First-principles data

antifluorite Sr2Si | r²SCAN | unit cell volume (12 atoms) 444.3 Å³
ZnGa2GeN4 [Pmc2_1, #26] | r²SCAN | unit cell volume (32 atoms) 364.8 Å³ | volume per atom 11.40 Å³